compound, symmetry, system, functional, remark, highest power factor over relaxation time (300 K) [×10¹⁰ W/(m K² s)], highest power factor over relaxation time (600 K) [×10¹⁰ W/(m K² s)], highest power factor over relaxation time (900 K) [×10¹⁰ W/(m K² s)]
Sr6YAl(BO3)6, R-3, free holes, r2SCAN + SOC, "The holes are so heavy that they may hop rather than move in bands, which the calculation assumes", 4.7, 5.0, 4.8